evGW0 run on TiSn9O20 (space group C2/m) finished: computed energy gap = 3.86 eV